According to optPBE-vdW, ordered TaPtSi0.25Ge0.75 in Pm, monoclinic (remark: doubtful: it includes the strain energy of another functional's geometry) has a ΔE_mix vs. Pnma TaPtSi and Pnma TaPtGe of -5.200 meV/atom.